SOGGA11 predicts that rhombohedral K$_{3}$Ag$_{3}$SbAs (R3m, rhombohedral) has a unit cell volume (hexagonal axes) of 824.0 Å³ and a number of formula units Z of 3.
vdW-DF-cx gives K2PdAgF6 (Fm-3m) a volume of the unit cell (40 atoms) of 637.0 Å³ and a volume per atom of 15.93 Å³.
DFT-r2SCAN gives cubic Rb$_{2}$PdF$_{6}$ (Fm$\bar{3}$m, cubic) a cell volume (Z = 4) of 622.4 Å³ and a volume per atom of 17.29 Å³.
r²SCAN+rVV10 predicts that orthorhombic Ba$_{2}$ZrS$_{4}$ (Pnma, orthorhombic) has a volume of the unit cell (28 atoms) of 826.6 Å³ and a volume per atom of 29.52 Å³.
r²SCAN+rVV10 gives rhombohedral Sn$_{2}$Te$_{2}$Se (R$\bar{3}$m, rhombohedral) a conventional cell volume (hexagonal axes, Z = 3) of 446.7 Å³.
DFT-r2SCAN predicts that orthorhombic RuB$_{2}$ has a unit-cell volume (Z = 2) of 53.88 Å³.
MACE-MPA-0 (machine-learned potential) gives monoclinic Nb$_{2}$S$_{5}$ (C2/m, monoclinic) a unit cell volume (Z = 16) of 2731 Å³.
DFT-PBEsol gives monoclinic ordered Mg$_{0.6}$Cd$_{0.2}$Hg$_{0.2}$Se$_{0.2}$Te$_{0.8}$ (Cm, monoclinic) a cell volume (20 atoms) of 646.9 Å³.
DFT (LDA) predicts that WMoO6 (Imma) has a cell volume V of 433.2 Å³ and a number of formula units Z of 4.
DFT-PBEsol gives In6AlGaN8 (Cm) a cell volume V of 372.8 Å³ and a number of formula units Z of 2.
PET-MAD-S 1.6 (machine-learned potential) gives orthorhombic Al$_{2}$TiO$_{5}$ (Cmc2$_{1}$, orthorhombic) a cell volume V of 326.0 Å³, a number of atoms in the cell of 32 and a volume per atom of 10.19 Å³.
MS2 gives orthorhombic Sr$_{2}$Si$_{5}$N$_{8}$ (Pmn2$_{1}$, orthorhombic) a unit cell volume of 362.7 Å³, a number of formula units Z of 2 and a volume per atom of 12.09 Å³.
DFT-r2SCAN gives trigonal IrAl (P3m1, trigonal) a volume of the unit cell of 85.92 Å³ and a number of atoms in the cell of 6.
SCAN gives cubic AuSnBi (F$\bar{4}$3m, cubic) a unit-cell volume of 318.9 Å³ and a number of atoms in the cell of 12.
DFT-r2SCAN gives LiAgSe (P-43m) a unit cell volume of 236.9 Å³ and a number of atoms in the cell of 12.
r²SCAN+rVV10 predicts that orthorhombic TaW$_{3}$Ni$_{2}$ (Cmmm, orthorhombic) has a volume of the conventional unit cell of 171.3 Å³ and a number of atoms in the cell of 12.
DFT-PBEsol gives Ti2RuNiGe2 (Pmn21) a cell volume (Z = 2) of 171.2 Å³.
r²SCAN+rVV10 gives orthorhombic Fe$_{2}$PdS$_{4}$ (Pmn2$_{1}$, orthorhombic) a unit cell volume (Z = 10) of 956.2 Å³.
HSE06+D3(BJ) gives orthorhombic Si$_{3}$GeS$_{4}$Se$_{4}$ (Imm2, orthorhombic) a unit-cell volume of 568.6 Å³, a number of formula units Z of 2 and a volume per atom of 23.69 Å³.
DFT-r2SCAN gives InSbS (P21/m) a unit-cell volume (Z = 2) of 171.8 Å³.
DFT-PBE gives tetragonal LaMnGe$_{2}$ (I4$_{1}$/amd, tetragonal) a conventional cell volume (32 atoms) of 672.3 Å³ and a volume per atom of 21.01 Å³.
DFT-r2SCAN gives rhombohedral NaSr$_{3}$IrO$_{6}$ (R$\bar{3}$c, rhombohedral) a unit-cell volume (hexagonal axes) of 927.3 Å³ and a number of formula units Z of 6.
vdW-DF-cx predicts that monoclinic ordered Sn$_{0.5}$Ge$_{0.5}$ (Pm, monoclinic) has a unit-cell volume (12 atoms) of 354.8 Å³.
DFT-r2SCAN predicts that cubic LaMgAg$_{2}$ (Fm$\bar{3}$m, cubic) has a cell volume V (Z = 4) of 378.4 Å³.